Within a learned potential, harmonic, at constant volume, on a structure that the potential relaxed and DFT didn't, CaSc₂O₄ (Pnma, orthorhombic) is found to have a harmonic heat capacity at 298 K by a learned potential of 134.4 J/(mol K). CsLuAgSe₃ (Cmcm, orthorhombic) was studied in r2SCAN+rVV10, where its energy above hull equals 73 meV/atom, its cohesive energy equals 4.06 eV/atom, its states at Fermi level equals 0.71 per eV per atom, its unenhanced Sommerfeld coefficient equals 10.02 mJ/(mol K²) and its density equals 6.28 g/cm³. Within DFT (PBEsol), La₄SeO₃ (Pm-3m, cubic) is found to have a mean linear thermal expansion coefficient at 300 K of 22.03 10⁻⁶/K, a mean Grüneisen parameter at 300 K of 3.598, a heat capacity at constant pressure at 300 K of 205.52 J/(mol K) and an entropy at 298.15 K of 302.72 J/(mol K). Within r2SCAN+U, Mn₂FeF₆ (P4₂/mnm, tetragonal) is found to have an isochoric heat capacity (50 K) of 38.7 J/(mol K), an isochoric heat capacity (100 K) of 101.7 J/(mol K), an isochoric heat capacity (200 K) of 171.0 J/(mol K), an isochoric heat capacity (298 K) of 196.2 J/(mol K), an isochoric heat capacity (600 K) of 216.9 J/(mol K) and an isochoric heat capacity (1000 K) of 221.4 J/(mol K).